First-principles data

At the DFT (r2SCAN) level, LiMoRuGa (F-43m) shows an energy above the convex hull of 0.0 meV/atom, an atomization energy per atom of 4.35 eV/atom, a Fermi-level density of states of 0.05 per eV per atom, a band-structure Sommerfeld coefficient γ_band of 0.52 mJ/(mol K²) and a volumetric mass density of 8.40 g/cm3. At the PBEsol+DMFT level, Sc2TaCo (Imm2) shows a linear specific heat coefficient γ of 10.144 mJ/(mol K²). At the DFT (r2SCAN) level, hexagonal tantalum disilicide (TaSi2) shows an energy above the convex hull of 0.0 meV/atom, an atomization energy per atom of 6.22 eV/atom, a Fermi-level density of states of 0.31 per eV per atom, a band-structure Sommerfeld coefficient γ_band of 2.22 mJ/(mol K²), a volumetric mass density of 9.11 g/cm3 and a ΔHf (incl. SOC) of -0.457 eV/atom. Experiment gives TaSi2 (P6422) a Sommerfeld coefficient of 3.21 mJ/(mol K²) (low-temperature specific heat), a density of 9.14 g/cm³ (given as specific gravity) and a formation enthalpy of -116.8 kJ/mol. According to DFT (r2SCAN), Ti5Fe7 (P-3m1) has an energy above the convex hull of 55 meV/atom, an atomization energy per atom of 4.84 eV/atom, a Fermi-level density of states of 0.60 per eV per atom, a band-structure Sommerfeld coefficient γ_band of 17.0 mJ/(mol K²) and a volumetric mass density of 6.39 g/cm3. At the PBEsol+DMFT level, SrNiGa3 (I4mm) shows a linear specific heat coefficient γ of 6.550 mJ/(mol K²). According to a learned potential, harmonic, at constant volume, without any electrons' part, on a structure that the potential relaxed and DFT didn't, Ag16In15SbSe16S16 (C2) (element: Sb) has a harmonic heat capacity at 298 K by a learned potential of 1504 J/(mol K). According to DFT (r2SCAN), Ni9Ge2Si (P4/mmm) has an energy above the convex hull of 0.0 meV/atom, an atomization energy per atom of 4.83 eV/atom, a Fermi-level density of states of 0.49 per eV per atom, a band-structure Sommerfeld coefficient γ_band of 13.7 mJ/(mol K²) and a volumetric mass density of 8.98 g/cm3. According to PBEsol+DMFT, Mn2Ga2Si (P-3m1) (-3% biaxial strain in the (0001) plane, other dimensions held) has a linear specific heat coefficient γ of 47.685 mJ/(mol K²).